Calculated properties

formula, space group, theory, result
cubic Cs2KCoI6, No. 225, r²SCAN, conventional cell volume 1711 Å³; number of atoms in the cell 40; volume per atom 42.78 Å³
monoclinic HfV3S3Se5, No. 6, r2SCAN+D3(BJ), conventional cell volume 245.6 Å³; number of formula units Z 1
NiTi2N3, C2/m, r²SCAN, conventional cell volume 257.0 Å³; number of atoms in the cell 24
4H-barium manganese trioxide, -, r2SCAN+U, conventional cell volume (Z = 4) 254.8 Å³
triclinic Hf3V4O16, No. 2, r2SCAN+U, conventional cell volume (46 atoms) 509.2 Å³
WTa2V3C3, P3m1, PET-OMat-S (machine-learned potential), conventional cell volume (Z = 1) 110.1 Å³
trigonal Hg3SSeTe, No. 156, PBE+D3, conventional cell volume (Z = 1) 181.0 Å³
monoclinic BC2N, No. 8, r²SCAN, conventional cell volume (Z = 6) 221.8 Å³
tetragonal MgNaAgSnS4, No. 82, r²SCAN, conventional cell volume (16 atoms) 398.5 Å³
orthorhombic C2H6Cl5TaTe, No. 36, SevenNet-0+D3(BJ) (machine-learned potential), conventional cell volume 1047 Å³; number of formula units Z 4; volume per atom 17.45 Å³
monoclinic tantalum diantimonide, No. 12, r²SCAN, conventional cell volume 273.1 Å³; number of atoms in the cell 12; volume per atom 22.76 Å³
orthorhombic sodium phosphanide, No. 44, r²SCAN, conventional cell volume (8 atoms) 123.3 Å³; volume per atom 15.41 Å³
rhombohedral H3B3O3, No. 146, r2SCAN+rVV10, "conventional cell volume (hexagonal axes, 27 atoms) 310.2 Å³; volume per atom 11.49 Å³"
orthorhombic Sn2SeTe, No. 59, PET-OMat-S (machine-learned potential), conventional cell volume 242.4 Å³; number of formula units Z 2
trigonal Ta5S8, No. 149, r2SCAN+rVV10, conventional cell volume 708.2 Å³; number of formula units Z 3
hexagonal B4N3Sb, No. 187, PBE+D3(BJ), conventional cell volume (Z = 1) 102.1 Å³